## tetragonal CsCaI2Cl in P4/mmm
r2SCAN+SOC results
r2SCAN gap with the coupling: 4.19 eV